First-principles data

At the r²SCANh level, monoclinic Ag₂₄CAs₇HS₃₁ in Cm, No. 8 shows a unit cell volume of 2874 Å³ and a number of formula units Z of 2. At the r²SCAN level, hexagonal Nb₂CuAl₃ intermetallic in P6₃/mmc, No. 194 shows a cell volume (12 atoms) of 181.1 Å³. At the PET-OMat-S (machine-learned potential) level, tetragonal Cr₃Mn₄ intermetallic in I4/mmm, No. 139 shows a unit-cell volume (Z = 2) of 157.5 Å³ and a volume per atom of 11.25 Å³. According to PBE+U, orthorhombic platinum vanadium niobium oxide PtV₂Nb₂O₉ in Cmc2₁, No. 36 has a conventional cell volume of 650.7 Å³ and a number of formula units Z of 4. At the GGA-PBE level, rhombohedral CsGa₇ intermetallic in R3̄m, No. 166 shows a volume of the conventional unit cell (hexagonal axes) of 1162 Å³, a number of formula units Z of 6 and a volume per atom of 24.21 Å³. At the r²SCAN level, tetragonal bismuth ruthenium vanadium oxide Bi₂RuVO₆ in P4/mmm, No. 123 (remark: doubtful) shows a volume of the unit cell of 120.2 Å³ and a number of formula units Z of 1. At the LDA level, orthorhombic Li₂SiSe₃ in Imm2, No. 44 shows a unit cell volume of 259.9 Å³, a number of atoms in the cell of 12 and a volume per atom of 21.66 Å³. According to r²SCAN, rhombohedral lanthanum lutetium oxide LaLuO₂ in R3̄m, No. 166 has a volume of the unit cell (hexagonal axes, 12 atoms) of 180.6 Å³. According to r²SCAN, Sc2Mg3Co3 in P-3m1 has a cell volume V of 1395 Å³, a number of atoms in the cell of 80 and a volume per atom of 17.44 Å³. At the r²SCAN+rVV10 level, trigonal CuCd(OH)Cl₂ in P3̄m1, No. 164 shows a unit-cell volume of 199.6 Å³ and a number of atoms in the cell of 12. At the GGA-PBEsol level, tetragonal hafnium tungsten oxide Hf₃WO₈ in P4̄m2, No. 115 shows a unit-cell volume (12 atoms) of 126.6 Å³. At the r²SCAN level, hexagonal Hf₂Hg intermetallic in P6₃/mmc, No. 194 shows a volume of the conventional unit cell of 132.5 Å³ and a number of formula units Z of 2.